Calculated properties

| Formula | Symmetry | Theory | Result |
|---|---|---|---|
| Ba2OsO6 | P-3m1 | DFT-PBEsol | unit-cell volume (9 atoms) 124.8 Å³; volume per atom 13.87 Å³ |
| GaAl3P3Bi | Cm | DFT (r2SCAN) | volume of the conventional unit cell 366.5 Å³; number of atoms in the cell 16 |